DFT results

Q: What does DFT (r2SCAN) give for HfBe2 (Fd-3m)?
A: The magnetic moment is 1.01 μB/formula unit.

Q: What does DFT (r2SCAN) give for InGaSe₃ (#169)?
A: The magnetic moment is 0.00 μB/formula unit.

Q: What does r²SCAN+rVV10 give for CuCdBe2AlTe5 (P1)?
A: The magnetic moment is 0.00 μB/formula unit.

Task: estimate the DFT (PBEsol) result for CoPtV₂Si₄ (#6).
Answer: magnetic moment 0.24 μB/formula unit

Q: What does r²SCAN+U give for Pb₂FeTaO₆ (#146)?
A: The magnetic moment is 0.00 μB/formula unit.

Task: estimate the DFT (LDA) result for Fe₂IrAl₃ (#123) (remark: other calculations of this phase find no net moment).
Answer: magnetic moment 1.02 μB/formula unit

Q: What does DFT (PBE) give for LiIO3 (P63)?
A: The magnetic moment is 0.00 μB/formula unit.

Q: What does DFT (r2SCAN) give for CuAu2Zn3 (P-3m1)?
A: The magnetic moment is 0.00 μB/formula unit.

Task: estimate the DFT (r2SCAN) result for GaSi2 (Imm2).
Answer: magnetic moment 0.00 μB/formula unit

Task: estimate the TPSS result for MnGa₂Se₄ (#82) (remark: other calculations of this phase find no net moment).
Answer: magnetic moment 5.00 μB/formula unit

Task: estimate the DFT (PBEsol) result for BaHfZrOs₃PdAl₂ (#59).
Answer: magnetic moment 0.00 μB/formula unit

Q: What does DFT (PBEsol) give for CoNiAg6 (Cmmm) (remark: another spin order may be lower)?
A: The magnetic moment is 1.72 μB/formula unit.